Computed values

When tetragonal GeO2 (+1.6% [001] uniaxial strain, lateral dimensions fixed) is calculated with LDA, the energy relative to the unstrained structure is 3.900 meV/atom and the σ_uniaxial (tensile > 0) is 7.999 GPa.

When W2As3 (C2/m, no. 12) is calculated with r2SCAN, the E_form is -0.10 eV per atom.

We ran HSE06 on Er2TeO6 (P42/mnm, no. 136) and found that its E_form is -2.60 eV per atom.

We ran r2SCAN with spin–orbit coupling on holes in In2CuAgTe4 (I-4, no. 82) (remark: The undoped crystal's own electrons and holes change the coefficient by 10 μV/K or more up to 10¹⁸ per cm³ at 600 K and up to 10¹⁹ at 900 K, and the second set's often at heavier doping and lower temperature too. Those values, of which some even have their sign reversed, hang on the gap, and on giving electrons and holes the same relaxation time. r2SCAN usually makes a gap too narrow. HSE06 gives these bands a gap of 0.75 eV) and found that its Seebeck coefficient (1e+18 cm⁻³ doping, 300 K) is 449 μV K⁻¹, its Seebeck coefficient (1e+19 cm⁻³ doping, 300 K) is 257 μV K⁻¹, its Seebeck coefficient (1e+20 cm⁻³ doping, 300 K) is 98 μV K⁻¹ and its Seebeck coefficient (1e+21 cm⁻³ doping, 300 K) is 33 μV K⁻¹.

When Fe2Yb2O7 (Fd-3m, no. 227) is calculated with r2SCAN+U, the net magnetization is 0.57 T and the spin polarization at the Fermi level is 100 %.

When Nb3Be2 (P4/mbm) is calculated with the RPA on a reaction (on r2SCAN's orbitals), the −ΔE_RPA for H2 uptake is 1.17 eV per molecule.

We ran r2SCAN on CdTi4SiC2 (P-6m2, no. 187) (in the Ti4InSiC2 lattice) and found that its average DOS within approximately ±0.2 eV of the Fermi level is 0.399 states/eV per atom, its Hill-averaged shear modulus G_H is 97.62 GPa, its polycrystalline Young's modulus (Hill) is 238.9 GPa, its c11 is 291.9 GPa, its c12 is 74.60 GPa and its c13 is 70.86 GPa.

When the (0001) facet of Ni3Co3Fe (P63/m, no. 176) (10.0 Å thin film) is calculated with HSE06 (remark: doubtful), the electron work function is 4.43 eV.

When TiCdCu2S2Se2 (Fmm2, no. 42) is calculated with HSE06, the E_form is -0.79 eV per atom.

When Rh2Sr2P (C2/c, no. 15) is calculated with r2SCAN, the elastic constant C46 is 9.9 GPa.

We ran r2SCAN+U on PuCaNa2O4 (P2/m, no. 10) and found that its Pu-projected spin moment magnitude from a calculation with spin-orbit coupling is 3.37 Bohr magnetons.

We ran r2SCAN shifted to the HSE06 gap on Ag2ZrS3 (C2/m) and found that its refractive index n (λ → ∞) is 2.78, its high-frequency dielectric constant is 7.74, its index of refraction at 589 nm is 3.16, its birefringence Δn at long wavelengths is 0.109, its double refraction for 589 nm light is 0.235 and its direct-transition absorption onset at α = 1 × 10⁴ cm⁻¹ is 1.87 eV.